{"compound": "CsLaO2", "space_group": "R-3m", "method": "LDA", "cell volume (hexagonal axes) [Å³]": 239.2, "number of formula units Z": 3}
{"compound": "CoAu2In2", "space_group": "P3m1", "method": "PET-OMat-S (machine-learned potential)", "cell volume (5 atoms) [Å³]": 98.22}
{"compound": "TiNbSb", "space_group": "P4/nmm", "method": "HSE06", "cell volume (Z = 2) [Å³]": 110.0, "volume per atom [Å³]": 18.33}
{"compound": "InGaAlP3", "space_group": "Cc", "method": "GFN1-xTB (tight binding)", "cell volume [Å³]": 553.6, "number of atoms in the cell": 24}
{"compound": "ScAgCr2O8", "space_group": "I-4m2", "method": "r²SCAN", "cell volume [Å³]": 298.1, "number of atoms in the cell": 24}
{"compound": "MoNi7", "space_group": "Fm-3m", "method": "GGA-PBEsol", "cell volume [Å³]": 350.5, "number of atoms in the cell": 32}
{"compound": "Ba3Zn3Al", "space_group": "C2/m", "method": "r²SCAN", "cell volume (28 atoms) [Å³]": 901.0, "volume per atom [Å³]": 32.18}
{"compound": "La4PtCu2Pd", "space_group": "Pmm2", "method": "GGA-PBEsol", "cell volume (Z = 1) [Å³]": 194.3, "volume per atom [Å³]": 24.29}
{"compound": "AuCu3-type YTl3", "space_group": "Pm-3m", "method": "r²SCAN", "cell volume (Z = 1) [Å³]": 105.9, "volume per atom [Å³]": 26.48}
{"compound": "NiCu2", "space_group": "Fm-3m", "method": "PET-OMat-S (machine-learned potential)", "cell volume [Å³]": 163.0, "number of formula units Z": 4}
{"compound": "Ti2Si", "space_group": "I4/mcm", "method": "r²SCAN", "cell volume (12 atoms) [Å³]": 185.0}
{"compound": "PdSn2", "space_group": "Cmce", "method": "r²SCAN", "cell volume (Z = 4) [Å³]": 265.0}
{"compound": "PtGeSeS2", "space_group": "C2/m", "method": "r2SCAN+rVV10", "cell volume (Z = 4) [Å³]": 452.0}
{"compound": "K2PtBr4 (potassium tetrabromoplatinate)", "space_group": "P4/mmm", "method": "PET-OMat-S (machine-learned potential)", "cell volume (7 atoms) [Å³]": 253.6, "volume per atom [Å³]": 36.23}
{"compound": "KTi2Cl6", "space_group": "P-31m", "method": "rev-vdW-DF2", "cell volume (9 atoms) [Å³]": 236.4}
{"compound": "WO3", "space_group": "P-421m", "method": "PET-OMat-S (machine-learned potential)", "remark": "doubtful", "cell volume (16 atoms) [Å³]": 229.6, "volume per atom [Å³]": 14.35}
{"compound": "Ge5P4", "space_group": "C2/m", "method": "r²SCAN", "cell volume (36 atoms) [Å³]": 871.6}
{"compound": "ScGa3Al2N6", "space_group": "P3m1", "method": "PET-MAD-S 1.6 (machine-learned potential)", "cell volume (Z = 1) [Å³]": 138.5}
{"compound": "Ni8AlAs2", "space_group": "Immm", "method": "r²SCAN", "cell volume [Å³]": 255.4, "number of formula units Z": 2}
{"compound": "RbNdTe4", "space_group": "P4/nbm", "method": "r2SCAN+rVV10", "cell volume [Å³]": 435.4, "number of formula units Z": 2}
{"compound": "InGa2YN4", "space_group": "P-42m", "method": "SevenNet-0 (machine-learned potential)", "cell volume [Å³]": 115.7, "number of atoms in the cell": 8}
{"compound": "FrRb3At4", "space_group": "Cmmm", "method": "r2SCAN+rVV10", "cell volume (Z = 2) [Å³]": 880.0, "volume per atom [Å³]": 55.00}
{"compound": "Ni5Zn3Ga2", "space_group": "C2/m", "method": "r²SCAN", "cell volume (20 atoms) [Å³]": 234.2}
{"compound": "AgAl2O4", "space_group": "P2_1/m", "method": "GGA-PBEsol", "cell volume [Å³]": 301.6, "number of formula units Z": 4, "volume per atom [Å³]": 10.77}